* trigonal BeV2O6 (P3212): DFT-HSE06 E (HSE06) 61 GPa, G-modulus 24 GPa, bulk modulus B 39 GPa, minimum shear modulus 19.1 GPa